Computed values

amorphous Sn75Zn11Ge9In5 oxide by r2SCAN+rVV10 (remark: a learned potential made the glass) -> density 6.375 g/cm³, Young's modulus 124.809 GPa, mean coordination of the cations 5.632, mean bond length 2.047 Å, formation energy -1.733 eV/atom